At the r2SCAN level, YAs3O9 (Cc) (remark: signs depend on the cell's orientation) shows a bare electronic contribution to r42 of -0.85 pm/V, a bare electronic contribution to r23 of -0.84 pm/V, a bare electronic contribution to r33 of 0.33 pm/V, a bare electronic contribution to r11 of -0.40 pm/V, a bare electronic contribution to r13 of 0.13 pm/V and a bare electronic contribution to r62 of 0.18 pm/V.
According to r2SCAN, sillenite bismuth silicon oxide (remark: signs depend on the cell's orientation) has a bare electronic contribution to r41 of 0.61 pm/V.